DFT results

Crystal & Space group & Theory & Result \\
\hline
double perovskite Ba$_{2}$InTaO$_{6}$ & - & r²SCAN & volumetric mass density 7.72 g cm⁻³; energy above the lowest-energy combination of other phases -88 meV per atom; energy of cohesion 6.11 eV atom⁻¹ \\
Ni$_{4}$As$_{5}$Se$_{3}$ & R3 & r²SCAN & volumetric mass density 7.14 g cm⁻³; energy above the lowest-energy combination of other phases 12 meV per atom; energy of cohesion 3.68 eV atom⁻¹; density of states at the Fermi level 0.50 per eV per atom \\
Rb2GeS3 & C2/m & GGA-PBE & volumetric mass density 2.89 g cm⁻³; energy above the lowest-energy combination of other phases -50 meV per atom; energy of cohesion 3.37 eV atom⁻¹ \\
Na3RhSn4 & P4/mmm & r2SCAN+rVV10 & volumetric mass density 6.02 g cm⁻³; energy of cohesion 3.08 eV atom⁻¹; density of states at the Fermi level 0.403 per eV per atom \\